Calculated properties

[r2SCAN] SrCoGe2 (space group Cmcm): logarithmic volume derivative of the magnetic moment = 8.35, bulk modulus = 70.1 GPa
[r²SCAN with HSE06 band edges] CdBe2Se3 (space group Fdd2), selenium-on-cadmium antisite (remark: further charges may be stable): zero-phonon energy for hole capture at a centre of charge -2 = 1.74 eV, Franck–Condon relaxation energy on hole trapping by the -2 charge state = 0.42 eV, ⟨ħω⟩ (h⁺ capture, initial q = -2) = 36 meV, lower bound on the HR factor for hole capture at charge -2 = 11.7, classical barrier for nonradiative hole capture in charge state -2 = 1.05 eV, emission maximum assuming radiative hole capture by a center of charge -2 = 1.32 eV
[r²SCAN+rVV10] orthorhombic Sc2S3(001) on rhombohedral Bi2Te3(0001): work of interfacial separation = 0.36 J/m², minimum distance across the interface d_min = 3.23 angstrom, potential step due to the interface dipole = 0.31 eV
[r²SCAN+rVV10 with HSE06 band edges] AgCuZnSiTe4 (space group I-4), nitrogen replacing tellurium, growth conditions giving the lowest defect formation energy: defect formation energy at the valence band maximum (q = 0) = 3.59 eV, defect formation energy at the valence band maximum (q = -1) = 3.63 eV
[r²SCAN+U+rVV10] InVI2F (space group P4/mmm): volume per atom = 27 Å3/atom
[r²SCAN+rVV10] cubic ZnS(111)B on hexagonal Si3N4(0001), fit 2: work of interfacial separation = 2.00 J/m², minimum distance across the interface d_min = 1.98 angstrom, potential step due to the interface dipole = -0.153 eV
[HSE06] HfZrGeO6 (space group P321): theoretical bandgap = 5.1 eV
[r2SCAN] SrIn2Sn (space group P21/m): unscreened plasma energy of the conduction electrons = 2.75 eV, smallest eigenvalue of the unscreened plasma frequency tensor = 1.82 eV, lowest plasmon energy = 11.14 eV, solar absorptivity of the opaque material = 42 %, luminous transmittance of a 10 nm thick film = 18 %, width of the hyperbolic frequency range = 0.00 eV
[HSE06] half-Heusler ScNiBi (space group F-43m), lead replacing bismuth, 1 out of 8: theoretical energy gap between occupied and unoccupied states = 0.000 eV
[r2SCAN] BaHfSi2O7 (space group C2): splitting of the top two valence bands = 0.02 eV
[r2SCAN] Ca6Ge2O (space group P21/c): electron effective mass at 5° from the normal to the ab plane = 0.45 m_e, me* at 5° from a = 0.69 m_e, electron effective mass along b = 0.76 m_e
[r2SCAN] K3Li2CdF9 (space group P-3m1): Li–F nearest-neighbor distance = 1.92 angstrom, Cd–F nearest-neighbor distance = 2.08 angstrom, K–F nearest-neighbor distance = 2.75 angstrom
[r2SCAN] NiPt3 (space group Pmm2): electronic DOS at the Fermi energy = 1.12 per eV per atom
[r²SCAN+U] K2CuOsO6 (space group I4/mmm): magnetic moment = 0.0 μ_B/atom
[HSE06] SrSnGeO5(130) (space group C2/c), terminated by 2 O, with O beneath, from the bulk band edges: E_vac − E_CBM = 3.9 eV
[r²SCAN+SOC] LaIr4B4 (space group P42/n) (remark: The undoped crystal's own electrons and holes change the coefficient by 10 μV/K or more up to 10²¹ per cm³ at 300 K, up to 10²¹ at 600 K and up to 10²¹ at 900 K, and the second set's often at heavier doping and lower temperature too. Those values, of which some even have their sign reversed, hang on the overlap, and on giving electrons and holes the same relaxation time. r2SCAN can close a real gap. HSE06 gives these bands no gap): 300 K intrinsic carrier concentration = 3.3e+21 cm⁻³, 600 K intrinsic carrier concentration = 3.4e+21 cm⁻³, 900 K intrinsic carrier concentration = 3.5e+21 cm⁻³
[r2SCAN] Y5Al4 (space group C2/m): 46 component of the elastic stiffness tensor in Voigt notation = -1.3 GPa
[r²SCAN+rVV10] Li15Mg4Ge (space group P4/mmm): elongation of the equilibrium crystal habit = 1, degree of flatness of the equilibrium particle shape = 1.135, area fraction of the dominant facet family in the Wulff shape = 23 %, average surface energy γ_avg of the Wulff particle = 0.66 J/m², formation energy of a 5 nm nanoparticle = 0.018 eV per atom, Wadell sphericity of the Wulff polyhedron = 0.96
[r2SCAN] CsNb3O8 (space group Cmcm): bulk modulus K = 70 GPa
[r2SCAN] Ta10Al6B (space group P-31m): Ta–B nearest-neighbor distance = 2.32 angstrom, shortest Ta–Ta bond length = 2.63 angstrom, Ta–Al nearest-neighbor distance = 2.71 angstrom
[r²SCAN+U] SrVO3 (space group Cmcm): mean-field ordering temperature = 92 K, θCW = 92 K
[HSE06] PdSbF6 (space group Fm-3m): theoretical Eg^dir = 0.08 eV
[PBEsol] LaHf2CoIr (space group Cmcm): Debye temperature from elastic constants = 207.3 K
[r2SCAN] C54 TiGe2 (space group Fddd), dilute Fe impurity (remark: it replaces Ge): ΔH_sol at saturation = 1.24 eV, ΔV on adding the solute = -0.3 Å³ per solute atom, solute magnetic moment = 3.0 μB
[r2SCAN] Pt2MnGe (space group Cmcm): electronic DOS at the Fermi energy = 0.25 per eV per atom
[r²SCAN+rVV10] Pt2TeSe3 (space group C2/m) (remark: without LO-TO splitting): maximum zone-center phonon frequency (no LO-TO splitting) = 221 cm⁻¹
[r²SCAN+rVV10] ZrTiS6(102) (space group Pm): γ_surf = 0.3 J/m²
[vdW-DF-C09] PbAg2SnS4 (space group Imma) (remark: doubtful: it includes the strain energy of another functional's geometry): total energy with respect to the I222 (form 1) phase = -45.41 meV per atom
[r²SCAN+rVV10] Ge0.16Sb0.21Se0.4S0.23 glass (remark: a learned potential made the glass): average Born effective charge of Ge = 2.63 e, average Born effective charge of S = -1.79 e, average Born effective charge of Sb = 2.85 e, average Born effective charge of Se = -1.51 e
[HSE06+D3(BJ)] TaWO4 (space group Cm), sheet, 1 layer (remark: doubtful: it includes the strain energy of another functional's geometry): formation enthalpy = -1.9 eV per atom
[r2SCAN] Nb7B4C4 (space group Immm), neutral B vacancy, site 4i at 0 0 0.47, B-rich: formation enthalpy = 2.0 eV
[LDA] Ti4Cu3 (space group P6/mmm): formation enthalpy = -0.1 eV per atom